Calculated properties

1. AgRbSe4 (P212121, no. 19), oxygen incorporated on the selenium sublattice, on the 4a site, fractional coordinates 0.19, 0.86, 0.1: r²SCAN+rVV10 with HSE06 band edges (remark: further charges may be stable) charge-state transition level (+2/0) referenced to the VBM 0.04 eV, charge-state transition level (+2/0) under the CBM 1.91 eV
2. Pb3GeO5 (P21), Cl on O's site, site 2a at 0.12 0.69 0.89: DD-RSH-CAM charge-state transition level (+1/0) referenced to the VBM 3.92 eV, charge-state transition level (+1/0) under the CBM 0.03 eV
3. ZnMgSeS (P3m1, no. 156), selenium-on-sulfur antisite: r²SCAN with HSE06 band edges (remark: Its formation energy is below zero at every Fermi level, so either the crystal takes up this defect in bulk, or a competing phase that would limit it isn't listed) charge-state transition level (+1/0) referenced to the VBM 0.01 eV, charge-state transition level (+1/0) under the CBM 2.85 eV
4. GaCuTeSe (Cc, no. 9), fluorine incorporated on the selenium sublattice: DFT-HSE06 charge-state transition level (+1/−1) referenced to the VBM 0.65 eV, charge-state transition level (+1/−1) under the CBM 0.71 eV
5. Mg6GeO8 (Fm-3m), interstitial H: DD-RSH-CAM charge-state transition level (+1/−1) referenced to the VBM 6.87 eV, charge-state transition level (+1/−1) under the CBM 1.40 eV
6. lithium niobate-type magnesium titanate, chlorine incorporated on the oxygen sublattice: DFT-HSE06 (remark: further charges may be stable) charge-state transition level (+1/0) referenced to the VBM 4.25 eV, charge-state transition level (+1/0) under the CBM 0.86 eV
7. Pr4Ga2O9 (P21/c), Zr on Pr's site, site 4e at 0.47 0.59 0.19: DFT-HSE06 (remark: 4f levels left out) charge-state transition level (+1/−1) referenced to the VBM 4.47 eV, charge-state transition level (+1/−1) under the CBM 0.68 eV
8. epsilon-Bi2O3 (Pccn), Cl on O's site, site 8e at 0.13 0.06 0.83: DFT-HSE06 charge-state transition level (+1/0) referenced to the VBM 2.74 eV, charge-state transition level (+1/0) under the CBM 0.54 eV, charge-state transition level (0/−1) referenced to the VBM 2.81 eV, charge-state transition level (0/−1) under the CBM 0.46 eV
9. NbCu2KSe4 (Ama2, no. 40), native selenium interstitial: r²SCAN+rVV10 with HSE06 band edges charge-state transition level (0/−1) referenced to the VBM 1.83 eV, charge-state transition level (0/−1) under the CBM 0.38 eV, charge-state transition level (−1/−2) referenced to the VBM 2.17 eV, charge-state transition level (−1/−2) under the CBM 0.04 eV
10. TiMgCu2S4 (I-42m, no. 121), vacant magnesium site: r²SCAN with HSE06 band edges (remark: further charges may be stable) charge-state transition level (0/−2) referenced to the VBM 0.37 eV, charge-state transition level (0/−2) under the CBM 1.58 eV
11. Al2MgSiN4 (I-42m, no. 121), carbon incorporated on the nitrogen sublattice: DFT-HSE06 charge-state transition level (+2/+1) referenced to the VBM 0.34 eV, charge-state transition level (+2/+1) under the CBM 4.14 eV, charge-state transition level (+1/0) referenced to the VBM 0.88 eV, charge-state transition level (+1/0) under the CBM 3.60 eV, charge-state transition level (0/−1) referenced to the VBM 2.35 eV, charge-state transition level (0/−1) under the CBM 2.14 eV
12. Si2N2O (Cmc21), vacancy of N next to a vacancy of Si: DFT-r2SCAN (remark: v_N–v_Si(-1) can rearrange into a lower defect; v_N–v_Si can rearrange into a lower defect) charge-state transition level (0/−1) referenced to the VBM 1.33 eV
13. beta-gallium oxide, pair made of sulfur incorporated on the oxygen sublattice and fluorine incorporated on the oxygen sublattice: PBE0 (remark: the host may rearrange around F_O–S_O(+5); F_O–S_O(+5) may not be converged) charge-state transition level (+5/+3) referenced to the VBM 1.32 eV
14. ZnCaSrP2 (Cmc21, no. 36), promethium incorporated on the calcium sublattice: r²SCAN with HSE06 band edges (remark: 4f levels left out) charge-state transition level (+1/0) referenced to the VBM 0.97 eV, charge-state transition level (+1/0) under the CBM 0.03 eV
15. LaSb3O9 (Cmcm), O vacancy, site 16h at 0.2 0.11 0.1: r²SCAN with HSE06 band edges (remark: further charges may be stable) charge-state transition level (+2/0) referenced to the VBM 2.29 eV, charge-state transition level (+2/0) under the CBM 1.23 eV
16. olivine-type SnMg2S4, vacant sulfur site, Wyckoff position 8d at (0.17, 0.5, 0.24): DFT-HSE06 (remark: further charges may be stable) charge-state transition level (+2/0) referenced to the VBM 1.13 eV, charge-state transition level (+2/0) under the CBM 2.11 eV
17. PbUO8Se2 (Pmc21, no. 26), vacant oxygen site, 4c lattice site at (0.35, 0.35, 0.61) in reduced coordinates: DD-RSH-CAM (remark: further charges may be stable) charge-state transition level (+2/+1) referenced to the VBM 2.70 eV, charge-state transition level (+2/+1) under the CBM 2.68 eV, charge-state transition level (+1/0) referenced to the VBM 2.87 eV, charge-state transition level (+1/0) under the CBM 2.51 eV
18. ZrO2 (P42/nmc), interstitial Ru: DFT-HSE06 (remark: further charges may be stable) charge-state transition level (+4/+3) referenced to the VBM 1.28 eV, charge-state transition level (+4/+3) under the CBM 4.43 eV, charge-state transition level (+3/+2) referenced to the VBM 2.15 eV, charge-state transition level (+3/+2) under the CBM 3.56 eV, charge-state transition level (+2/0) referenced to the VBM 4.36 eV, charge-state transition level (+2/0) under the CBM 1.36 eV
19. diamond-cubic germanium, potassium at a substitutional site: DD-RSH-CAM (remark: further charges may be stable) charge-state transition level (0/−1) referenced to the VBM 0.01 eV, charge-state transition level (0/−1) under the CBM 0.68 eV
20. Zn2Sr2O2SeS (P3m1, no. 156), aluminum incorporated on the zinc sublattice, on the 1c lattice site with fractional coordinates 2/3, 1/3, 0.78: r²SCAN with HSE06 band edges charge-state transition level (+1/0) referenced to the VBM 3.06 eV, charge-state transition level (+1/0) under the CBM 0.03 eV
21. Aurivillius-phase SrBi2Ta2O9 (Cmc21), Ta vacancy: r²SCAN with HSE06 band edges charge-state transition level (+1/0) referenced to the VBM 0.80 eV, charge-state transition level (+1/0) under the CBM 2.95 eV, charge-state transition level (0/−1) referenced to the VBM 1.36 eV, charge-state transition level (0/−1) under the CBM 2.39 eV, charge-state transition level (−1/−2) referenced to the VBM 1.56 eV, charge-state transition level (−1/−2) under the CBM 2.19 eV
22. Ag3AsS4 (Pmn21), Er on Ag's site, site 2a at 0 0.15 0: r²SCAN with HSE06 band edges (remark: further charges may be stable; 4f levels left out) charge-state transition level (+2/0) referenced to the VBM 0.95 eV, charge-state transition level (+2/0) under the CBM 0.62 eV
23. AlScTeO6 (P-31c, no. 163), tellurium-on-aluminum antisite: r²SCAN with HSE06 band edges (remark: further charges may be stable) charge-state transition level (+3/+1) referenced to the VBM 2.78 eV, charge-state transition level (+3/+1) under the CBM 2.51 eV
24. SbO(AsO4) (P212121), O vacancy, site 4a at 0.19 0.02 0.81: DD-RSH-CAM charge-state transition level (+2/0) referenced to the VBM 3.90 eV, charge-state transition level (+2/0) under the CBM 2.40 eV, charge-state transition level (0/−1) referenced to the VBM 5.43 eV, charge-state transition level (0/−1) under the CBM 0.87 eV, charge-state transition level (−1/−2) referenced to the VBM 5.83 eV, charge-state transition level (−1/−2) under the CBM 0.47 eV
25. monoclinic hafnium oxide (P21/c, no. 14), pair made of strontium incorporated on the hafnium sublattice and nitrogen incorporated on the oxygen sublattice: DFT-HSE06 (remark: the host may rearrange around N_O–Sr_Hf(+4); N_O–Sr_Hf(+4) may not be converged) charge-state transition level (+4/+3) referenced to the VBM 0.36 eV, charge-state transition level (+4/+3) under the CBM 5.32 eV
26. NbLaCa2O6 (R3, no. 146), lanthanum-on-calcium antisite, on the 3a site, fractional coordinates 0, 0, 0: r²SCAN with HSE06 band edges (remark: further charges may be stable) charge-state transition level (+1/0) referenced to the VBM 4.43 eV
27. AlInN2 (Pna21, no. 33), vacant indium site: DFT-HSE06 charge-state transition level (0/−1) referenced to the VBM 1.64 eV, charge-state transition level (0/−1) under the CBM 1.13 eV, charge-state transition level (−1/−2) referenced to the VBM 1.90 eV, charge-state transition level (−1/−2) under the CBM 0.88 eV, charge-state transition level (−2/−3) referenced to the VBM 2.35 eV, charge-state transition level (−2/−3) under the CBM 0.42 eV
28. AlVO4 (aluminum vanadate) (I-4, no. 82), magnesium incorporated on the aluminum sublattice: DFT-HSE06 (remark: further charges may be stable) charge-state transition level (0/−1) referenced to the VBM 0.90 eV, charge-state transition level (0/−1) under the CBM 4.11 eV
29. InCaF5 (C2/c, no. 15), samarium incorporated on the calcium sublattice: r²SCAN with HSE06 band edges (remark: 4f levels left out) charge-state transition level (+1/0) referenced to the VBM 5.60 eV, charge-state transition level (+1/0) under the CBM 1.77 eV
30. cubic dysprosium oxide, lithium interstitial defect: DFT-HSE06 (remark: further charges may be stable; 4f levels left out) charge-state transition level (+1/0) referenced to the VBM 5.03 eV, charge-state transition level (+1/0) under the CBM 0.45 eV
31. GeS2O6 (P21/c, no. 14), arsenic incorporated on the germanium sublattice: r²SCAN with HSE06 band edges charge-state transition level (+1/−1) referenced to the VBM 2.84 eV, charge-state transition level (+1/−1) under the CBM 2.23 eV
32. SrSnO3 (strontium stannate) (Imma, no. 74), lanthanum incorporated on the strontium sublattice: DFT-HSE06 (remark: further charges may be stable; The perfect crystal gains by a distortion that a defect or a carrier set off in another calculation, so it is probably unstable at 0 K, and these numbers are for the undistorted form) charge-state transition level (+1/0) referenced to the VBM 3.45 eV, charge-state transition level (+1/0) under the CBM 0.02 eV